First-principles data

When VNb3C2P2 (P3m1) is calculated with PET-MAD-S 1.6 (machine-learned potential), the cell volume V (8 atoms) is 104.3 Å³.
When 1T-VSe₂ is calculated with vdW-DF3-opt2, the cell volume V (Z = 1) is 58.56 Å³.
When orthorhombic Ca₂Ge is calculated with PBEsol, the cell volume V is 325.3 Å³ and the number of formula units Z is 4.
We ran r2SCAN+rVV10 on rhombohedral FrBiPo₂ (R-3m) and found that its cell volume V (hexagonal axes) is 527.8 Å³ and its number of atoms in the cell is 12.
When orthorhombic NaTcH₈ (Amm2) is calculated with r2SCAN, the cell volume V (20 atoms) is 175.4 Å³ and the volume per atom is 8.770 Å³.
When rhombohedral ScIn₂Te₄ (R-3m) is calculated with r2SCAN+D3(BJ), the cell volume V (hexagonal axes) is 714.2 Å³, the number of formula units Z is 3 and the volume per atom is 34.01 Å³.
When ReNiOs (P21/m) is calculated with r2SCAN, the cell volume V (Z = 2) is 78.30 Å³.
We ran r2SCAN+rVV10 on monoclinic HgPtSeS (P2₁) and found that its cell volume V (8 atoms) is 173.8 Å³.
When tetragonal Fe₅Ir₄ (I4/mmm) is calculated with r2SCAN, the cell volume V (18 atoms) is 237.6 Å³.
We ran HSE06 on hexagonal SrIn₂P₂ (P6₃/mmc) and found that its cell volume V is 262.9 Å³, its number of atoms in the cell is 10 and its volume per atom is 26.29 Å³.
We ran HSE06 on monoclinic Ba₂AuI₄Br (C2/m) and found that its cell volume V (Z = 2) is 714.9 Å³.
When hexagonal AgCu₂Pt (P-6m2) is calculated with LDA, the cell volume V (Z = 1) is 53.34 Å³.